Calculations on Hf3Te (I-4) with DFT-r2SCAN yield a cell volume V of 704.0 Å³ and a number of atoms in the cell of 32.